## NaAlSiTeSe3 (P1)
r²SCAN+rVV10 results
unit cell volume: 195.7 Å³
number of formula units Z: 1

## CdCuSi2P4 (I-4)
PET-OMAD-S (machine-learned potential) results
unit cell volume (Z = 2): 305.3 Å³

## Pt4GeSi3 (Cmc21)
DFT-PBEsol results
unit cell volume: 488.9 Å³
number of atoms in the cell: 32

## InH3 (Immm)
DFT (LDA) results
unit cell volume: 87.89 Å³
number of formula units Z: 2